Simulation summary

formula, space group, theory, (ρλ)_max (worst transport axis) [×10⁻¹⁶ Ω m²]
ZrCuZn, P-62m, r²SCAN, 44.4